First-principles data

formula & space group & case & functional & remark & result \\
\hline
orthorhombic ordered Sr$_{0.75}$Ca$_{0.25}$O & Cmmm, no. 65 & vanadium substitutional on Ca & r2SCAN with HSE06 band edges & - & (3+/2+) triple donor level above the valence band 1.79 eV; (3+/2+) triple donor level below the conduction band 3.02 eV; (2+/+) double donor level above the valence band 2.51 eV; (2+/+) double donor level below the conduction band 2.30 eV; (+/0) donor level above the valence band 2.99 eV; (+/0) donor level below the conduction band 1.82 eV \\
trigonal BiGaO$_6$Te & P312, no. 149 & Cr substitutional on Ga & r2SCAN with HSE06 band edges & further charges may be stable & E$_{ZPL}$ (electron capture, initial charge +1) 2.61 eV; structural relaxation energy after a defect of charge +1 captures an electron 0.95 eV; mean phonon energy ħω for electron capture at q = +1 68 meV; lower bound on the Huang–Rhys factor S for electron capture in charge state +1 14.0; photoluminescence peak energy for radiative recombination of a conduction-band electron with the defect in charge state +1 1.66 eV \\